First-principles data

[HSE06] 1T-PtTe2, (0001)-plane biaxial strain: -2.4%, cell clamped out of plane: density of states within about 0.2 eV of the Fermi level = 0.313 states/eV per atom, mean Fermi velocity = 5.753 10⁵ m/s, energy relative to the unstrained cell = 20.79 meV/atom, mean in-plane stress, positive in tension = -5.774 GPa